Formula, Space group, Case, Functional, Remark, Result
Rb₂GeBr₂Cl₄, "I4/mmm, #139", -, r²SCAN+rVV10, -, quadrupole coupling size (Ge) 1.16 MHz; highest NQR line (Ge) 0.193 MHz; field gradient Vzz (Br) 41.9 ×10²¹ V/m²; field gradient's asymmetry (Br) 0.00; quadrupole coupling size (Br) 313 MHz; highest NQR line (Br) 157 MHz
Ta₅Fe(101) slab, "P4/mmm, #123", 12.1-Å-thick slab, HSE, -, density of states within about 0.2 eV of the Fermi level 0.728 states/eV per atom; spin polarisation near the Fermi level -3.83 %; largest spin moment on one atom 2.593 μB
GaB₃N₂P₂, "Pm, #6", -, PET-MAD-S 1.6 (machine-learned potential), -, bulk modulus 133 GPa
Rb₃Mo₂Br₉, "P6₃/mmc, #194", -, HSE, -, theoretical band gap 3.26 eV
Ca2AuSb, Fm-3m, -, r²SCAN+rVV10, -, energy above hull 43 meV/atom; cohesive energy 3.77 eV/atom; density 6.42 g/cm³; formation energy with spin-orbit coupling -0.997 eV/atom
Y2OCl3, C2/m, -, r²SCAN+rVV10, -, mean electron mass 2.90 m_e
Ba₂MgAl₇, "P4̄m2, #115", pair: Al Mg, "PET-MAD, in a cluster expansion on structures that the potential relaxed and DFT didn't", -, ordering energy by a learned potential's cluster expansion 10 meV per atom
Nb₂Mo₈Mn, "C2/m, #12", -, r²SCAN, -, net moment 0.00 μB/atom
chalcopyrite-type CuPN₂, -, (001)-plane biaxial strain: +2.4%, r²SCAN, -, theoretical smallest direct gap 2.417 eV
Cs3MoF7, P4/mbm, -, r²SCAN+U, -, magnetisation 0.10 T
MgScPtAu, "F4̄3m, #216", -, HSE, -, elastic constant C44 54.61 GPa; Poisson's ratio (Hill average) 0.346; longitudinal speed of sound in a polycrystal 3.946 km/s; transverse speed of sound in a polycrystal 1.915 km/s; elastic Debye temperature 246.1 K
ordered Hg₀.₅Cd₀.₅Cl₂, "C2/m, #12", -, r²SCAN+rVV10, -, electron mass within layers 0.41 m_e; electron density of states mass 0.43 m_e; effective density of conduction states at 300 K 7.1e+18 per cm³; distance to the next conduction band 1.69 eV; hole mass 2.0 m_e; hole mass within layers 1.7 m_e
LaPtSbO6, P312, at 300 K, r²SCAN, -, cubic forces at classical thermal displacements percent of harmonic 13; four phonon percent of heat carrying phonons scattering 4; tunnelling percent of conductivity 1
Y₃SiO₅N, "Cmc2₁, #36", -, QSGW with the vertex, -, band gap by QSGW with the vertex 6.28 eV; least direct gap by QSGW with the vertex 6.29 eV
zinc-blende ZnTe, -, "Crᵢ migration, q=+1, unpaired electrons: 5", RPA+ on HSE06's orbitals, this method missed its lab check, migration barrier (in all three dimensions) 0.32 eV
rhombohedral molybdenum(IV) sulfide, -, "F dopant on a S site, at (0, 0, 0.42), Wyckoff 3a", r²SCAN+rVV10 with HSE06 band edges, -, transition level above valence band (+1/0) 0.69 eV; transition level below conduction band (+1/0) 0.73 eV; transition level above valence band (0/-1) 1.34 eV; transition level below conduction band (0/-1) 0.08 eV
Sc₃MnRu₂, "P4/mmm, #123", -, r²SCAN, -, elastic constant (C11) 218 GPa; elastic constant (C12) 69.4 GPa; elastic constant (C13) 70.0 GPa; elastic constant (C33) 151 GPa; elastic constant (C44) 52.9 GPa; elastic constant (C66) 57.0 GPa
cesium scandium molybdate, "P3̄m1, #164", -, Boltzmann equation in the hybrid HSE06, -, "mean width of the phonons, as a share of their frequency, at 300 K by the Boltzmann equation in HSE06 24.11 %"
CsAlSe₂, "C2/c, #15", -, evGW0 from r²SCAN, -, least direct gap by evGW0 4.99 eV
Ti₂Nb₂In, "C2/m, #12", -, r²SCAN, -, resistivity times mean free path along worst axis 27.0 ×10⁻¹⁶ Ω m²; spin polarisation of current 32 %
Sc₃Mn₇B₂, "R3̄m, #166", -, r²SCAN, -, largest spin moment within a sphere 3.36 μB
Fe₃Al₂Ge, "P6₃/mmc, #194", -, r²SCAN+DMFT at 600 K with a fixed double counting, -, "daylight transmittance of a metal's 10 nm film by DMFT 27 %; paramagnet's gap in DMFT's optics 0.0 eV; weight of the conductivity under 0.5 eV by DMFT, as a share of the bands' 84 %; absorption coefficient at 5000 nm by DMFT 24.7 per μm; reflectance at 5000 nm by DMFT 82 %; solar absorptance of a flat surface by DMFT 44.8 %"
C8H11Cl2NPtSe, P-1, -, r²SCAN+rVV10, -, mean Bader charge (N) -1.05 e; mean Bader charge (H) 0.14 e; mean Bader charge (Pt) 0.46 e; mean Bader charge (C) -0.04 e; mean Bader charge (Se) 0.48 e; mean Bader charge (Cl) -0.57 e
CaCd2, P63/mmc, "(10-10) surface, 5.1 Å film", r²SCAN+SOC, doubtful, density of states within about 0.2 eV of the Fermi level 0.691 states/eV per atom